First-principles data

crystal & space group & system & method & remark & result & experimental value \\
\hline
SnSr$_2$Te$_3$Se & Ama2 & - & PBEsol0+SOC & - & atomic volume 34.6 A^3/atom & - \\
Au$_6$Mg$_5$Ca & P2/m & - & r2SCAN & - & bare Drude plasma energy 7.23 eV; unscreened plasma energy (minimum over polarisation directions) 7.14 eV; plasmonic quality factor −ε$_1$/ε$_2$ at 633 nm 2.2; solar absorptance of an opaque sample 15 %; visible light transmittance of a 10 nm film 29 %; hyperbolic bandwidth 0.00 eV & - \\
C14 Be$_2$W & - & - & r2SCAN & - & G 185 GPa; Young's modulus 437 GPa; transverse contraction ratio 0.18; volumetric mass density 10.8 g/cm^3; bulk modulus 228 GPa; universal anisotropy index (5G_V/G$_R$ + K$_V$/K$_R$ − 6) 0.00 & density 10.744 g/cm³ (X-ray density) \\
(NH$_4$)$_2$Mg$_3$(SO$_4$)$_3$(OH)$_2$·2H$_2$O & Cmc2$_1$ & - & HSE06 & - & calculated direct gap E$_g$^dir 7.23 eV & - \\
HgPd$_4$LiP & P4/mmm & - & r2SCAN & - & resistivity–mean free path product along the worst axis 24.3 ×10⁻¹⁶ Ω m² & - \\
cubic InP (100) grown on cubic ZnSe (100), lattice match 2 & - & - & r²SCAN+rVV10 with dielectric-dependent hybrid r²SCAN band edges & this method missed its lab check & CBO (film − the substrate) -0.94 eV & - \\
Cs2Pt3S4 & Fmmm & holes & HSE06 with spin–orbit coupling & - & thermopower S with 1e+18 carriers/cm³ at 600 K 684 μV K⁻¹; thermopower S with 1e+19 carriers/cm³ at 600 K 486 μV K⁻¹; thermopower S with 1e+20 carriers/cm³ at 600 K 295 μV K⁻¹; thermopower S with 1e+21 carriers/cm³ at 600 K 130 μV K⁻¹ & - \\
bixbyite indium oxide & - & $\mathrm{Ce_{In}}$ center, site 24d at 0.28 0 0.25 & r²SCAN with HSE06 band edges & further charges may be stable & (0/1+) thermodynamic transition level above the valence band edge 2.05 eV; (0/1+) thermodynamic transition level below the conduction band edge 0.54 eV & - \\
Mn$_3$MoC & P$\bar{4}$m2 & - & r2SCAN & - & volumetric mass density 7.62 g/cm^3; decomposition energy (negative if stable) 242 meV/atom; cohesive energy E$_c$ 4.42 eV atom⁻¹; electronic density of states at the Fermi level N(E$_F$) 0.44 per eV per atom & - \\
AuNiTi & I4mm & partner: Zn(0001) & a learned potential, on a structure that it relaxed and DFT didn't & - & W$_{ad}$ on Zn(0001) (MLIP energies and geometry, not DFT-relaxed) 2.65 J m⁻² & - \\
NbAuAl2 & P4/mmm & - & PET-OMat-S (machine-learned potential) & - & polycrystalline shear modulus in the Voigt-Reuss-Hill approximation 65.57 GPa; Young's modulus (Voigt–Reuss–Hill average) 169.9 GPa; elastic stiffness constant C$_{11}$ 208.6 GPa; elastic stiffness constant C$_{12}$ 123.0 GPa; elastic stiffness constant C$_{13}$ 96.62 GPa; elastic stiffness constant C$_{33}$ 202.2 GPa & - \\
Rb$_2$W$_3$O$_{12}$Te & P31c & - & HSE06 & - & calculated band-gap energy 4.12 eV & - \\
LaNbO3(TeO3) & P-1 & holes & r²SCAN with spin–orbit coupling & The holes are so heavy that they may hop rather than move in bands, which the calculation assumes & thermopower S with 1e+18 carriers/cm³ at 900 K 761 μV K⁻¹; thermopower S with 1e+19 carriers/cm³ at 900 K 563 μV K⁻¹; thermopower S with 1e+20 carriers/cm³ at 900 K 364 μV K⁻¹; thermopower S with 1e+21 carriers/cm³ at 900 K 167 μV K⁻¹ & - \\
Sr3In2O6 & I4/mmm & +1.5% biaxial strain in the (001) plane, other dimensions held & r2SCAN & - & effective mass of electrons 0.32 m₀ & - \\
GeBiO$_2$I & I4mm & - & r2SCAN & doubtful & hole effective mass (harmonic mean over directions) 1.030 m₀ & - \\
Bi$_2$FeHf$_3$Sc$_3$ & P$\bar{6}$2m & - & r2SCAN & - & abs(m$_{spin}$) on Fe (SOC) 2.24 μB; net spin moment with SOC 3.10 μB per formula unit & - \\
NiPdCaP$_2$ & I$\bar{4}$m2 & - & PET-OMat-S (machine-learned potential) & - & lowest optical phonon frequency at Γ (imaginary shown as negative) 94.66 cm^-1 & - \\
In$_2$DyTlCl$_6$ & R3 & - & HSE06 & 4f levels left out & calculated band-gap energy 3.77 eV & - \\
Na2SnBr6 & P-31m & - & r²SCAN+rVV10 shifted to the HSE06 gap & - & energy at which direct absorption first reaches 1 per micrometre 3.02 eV; calculated excess of the optical onset over the energy gap 0.08 eV; energy at which direct absorption first reaches 10 per micrometre 3.67 eV; α$_{direct}$ at λ = 589 nm 0.00 per μm; theoretical maximum power conversion efficiency of a 0.5 μm thick solar cell from direct absorption 4.3 % & - \\
SnTiO$_2$ & P2$_1$ & - & r²SCAN+U+rVV10 & - & formation energy -2.42 eV atom⁻¹ & - \\
amorphous SiO$_2$ & - & $\mathrm{Gd_{Si}}$ center & HSE06 & this method missed its lab check; a learned potential made the glass; HSE06 spreads holes too much in silica & standard deviation over sites of the vertical charge transition level above the VBM, charge 0 to -1 0.56 eV; standard deviation over sites of the vertical charge transition level above the VBM, charge -1 to 0 0.14 eV & - \\
ScLu$_3$O$_6$ & R$\bar{3}$ & - & r2SCAN & - & 1D u$_{rms}$(Lu) at 298 K 0.060 Å; 1D u$_{rms}$(Sc) at 298 K 0.063 Å; 1D u$_{rms}$(O) at 298 K 0.073 Å & - \\
HgMoO$_4$ (mercury(II) molybdate) & C2/c & at 600 K & r2SCAN & - & κ$_L$ along a 2.3 W/m·K; b-direction phonon thermal conductivity k$_{ph}$ 0.93 W/m·K; κ$_L$,c 1.9 W/m·K & - \\
In$_2$Pt$_5$Sc & I4/mmm & +0.75% biaxial strain in the (001) plane & PBEsol & - & average DOS within approximately ±0.2 eV of the Fermi level 0.281 states/eV per atom; strain energy 1.081 meV/atom; mean in-plane stress σ$_∥$ (positive = tensile) 1.494 GPa & - \\
AgCu$_3$ & P2$_1$/m & - & r2SCAN & - & average interband ε₂ between 800 and 2500 nm 13 & - \\
RbTi$_2$P$_3$O$_{12}$ & R$\bar{3}$c & at 300 K & r2SCAN & - & phonon thermal conductivity 2.2 W/m·K; k$_L$ (no isotope scattering) 2.2 W/m·K; lattice thermal conductivity of a polycrystal with 100 nm grains 2.0 W/m·K; lattice heat diffusivity 1.0 mm²/s; isochoric volumetric heat capacity 2.08 MJ/(m³ K); heat-capacity-weighted anharmonic linewidth-to-frequency ratio in percent 3.2 & - \\
Sc$_2$CeCs$_3$S$_6$ & C2/m & - & r²SCAN+rVV10 & - & effective electron mass in the b direction 0.57 m₀; conduction-band effective mass 6° off the bc-plane normal 0.60 m₀; electron effective mass at 6° from the c axis 0.71 m₀ & - \\
ordered Zr$_{0.5}$Ti$_{0.5}$O$_2$Br$_2$ & C2 & - & HSE06+D3(BJ) & - & calculated lowest direct bandgap 3.299 eV; hole effective mass (harmonic mean over directions) 1.255 m₀ & - \\
Al$_2$GaPd$_4$Y & R$\bar{3}$m & - & r2SCAN & - & Y 4d PDOS per atom integrated over occupied states 1.8; yttrium 4d band centre (filled states only, Fermi level at zero) -2.15 eV; Pd 4d PDOS per atom integrated over occupied states 9.3; palladium 4d band centre (filled states only, Fermi level at zero) -3.79 eV; Ga 4s PDOS per atom integrated over occupied states 1.1; gallium 4s band centre (filled states only, Fermi level at zero) -7.67 eV & - \\
SnCdK$_2$O$_4$(100) surface & C2 & - & band alignment in G0W0 (on r²SCAN's bands) & - & surface G₀W₀ ionisation potential (IP) 7.80 eV; depth of the G0W0 conduction band minimum below the vacuum level at the most stable surface 3.91 eV & - \\
RuN2 & Pnnm & (010) surface, ending in N over Ru & r2SCAN & - & surface formation energy 1.60 J m⁻² & - \\
Sr2Mg12Au7 & P-6 & - & r2SCAN & - & PDOS(E$_F$) of strontium 4d orbitals per eV per atom of Sr 0.84; PDOS(E$_F$) of gold 5d orbitals per eV per atom of Au 0.044 & - \\